Computed values

| Formula | Space group | Functional | Result |
|---|---|---|---|
| Cs15LiPd8I16Cl32 | C2 | HSEsol | unit cell volume 4712 Å³; number of formula units Z 2; volume per atom 32.72 Å³ |
| rhombohedral Ag5Cu3Pt8 | R-3m | r2SCAN+rVV10 | unit cell volume (hexagonal axes) 716.6 Å³; number of atoms in the cell 48 |
| cubic VGaBa2O6 | Fm-3m | LDA | unit cell volume (40 atoms) 476.7 Å³ |
| SnGeTe2 | P21/c | r2SCAN+rVV10 | unit cell volume 484.3 Å³; number of formula units Z 4; volume per atom 30.27 Å³ |
| monoclinic NpY2K3Te6 | C2/m | r2SCAN+rVV10 | unit cell volume 854.2 Å³; number of atoms in the cell 24; volume per atom 35.59 Å³ |
| MgAg2GeSe4 | I-4 | r2SCAN | unit cell volume (16 atoms) 413.4 Å³ |
| hexagonal CdPtMg2 | P63/mmc | PBEsol | unit cell volume (Z = 2) 153.8 Å³ |
| cubic ZnBaNaSb | F-43m | PBEsol | unit cell volume 479.0 Å³; number of atoms in the cell 16; volume per atom 29.94 Å³ |
| tetragonal barium acetylide | - | r2SCAN | unit cell volume (Z = 2) 138.7 Å³ |
| tetragonal lithium aluminum chloride | I-4 | r2SCAN+rVV10 | unit cell volume (Z = 2) 298.6 Å³; volume per atom 24.88 Å³ |
| α-aluminium fluoride | R-3c | PBEsol | unit cell volume (hexagonal axes) 265.0 Å³; number of formula units Z 6 |
| trigonal NiSn2F6 | P-3 | rVV10 | unit cell volume 123.0 Å³; number of atoms in the cell 9 |